With the relaxation of a second structure type (r2SCAN+rVV10), we obtain for AgHgSe2 in R-3m an E_g (DFT, chalcopyrite structure) of 0.00 eV.